Simulation summary

the cobalt manganese oxide CoMn2O6 (P-31m) was studied in HSE06, where its calculated band gap equals 2.6 eV.